Calculated properties

Task: estimate the DFT (r2SCAN) result for the (010) surface of ZrAuGa in Pnma (8.0 Å film).
Answer: computed E_gap 0.0 eV

Q: What does QSGW give for rhombohedral SrMg2TeO6 in #148?
A: The computed E_gap is 7.0 eV.

Q: What does DFT (r2SCAN) give for orthorhombic BaCuSn2 in #63?
A: The reflectivity at 450 nm is 43 %, the reflectivity at 550 nm is 48 %, the reflectivity at 633 nm is 49 % and the reflectivity at 650 nm is 49 %.

Task: estimate the r2SCAN + spin-orbit coupling result for Sc3RhC4 in C2/m (remark: The undoped crystal's own electrons and holes change the coefficient by 10 μV/K or more up to 10²¹ per cm³ at 300 K, up to 10²¹ at 600 K and up to 10²¹ at 900 K, and the second set's often at heavier doping and lower temperature too. Those values hang on the overlap, and on giving electrons and holes the same relaxation time. r2SCAN can close a real gap).
Answer: thermoelectric power of the undoped crystal along its lowest-resistivity direction at room temperature 14 μV/K, thermoelectric power of the undoped crystal along its lowest-resistivity direction at 600 K 20 μV/K, thermoelectric power of the undoped crystal along its lowest-resistivity direction at 900 K 23 μV/K, undoped Seebeck coefficient along the second-best conducting direction at room temperature 33 μV/K, undoped Seebeck coefficient along the second-best conducting direction at 600 K 22 μV/K and undoped Seebeck coefficient along the second-best conducting direction at 900 K 15 μV/K

Task: estimate the r2SCAN+U+rVV10 result for monoclinic V(SO4)2 in #12.
Answer: maximum phonon frequency 1416 1/cm, maximum longitudinal phonon frequency at the Gamma point 1415 1/cm, mean vibrational frequency 519 1/cm, Debye temperature from the mean phonon frequency 995 K, max. phononic bandgap width 200 1/cm and zero-point energy (ZPE) 96.5 meV/atom

Task: estimate the hybrid DFT (HSE06) result for YMgScO4 in Pnma.
Answer: computed E_gap 4.8 eV

Q: What does WC+SOC give for Mg2NbIn in P4/mmm?
A: The density of states N(E) averaged over approximately EF ± 0.2 eV is 0.397 states/eV per atom and the Fermi-surface average of vF is 4.256 10⁵ m/s.

Q: What does hybrid DFT (HSE06) give for S on the Ge site in tetragonal GeSiS4 in #82?
A: The trap level Et − Ev (-/2-) is 2.58 eV and the trap depth Ec − Et (-/2-) is 1.00 eV.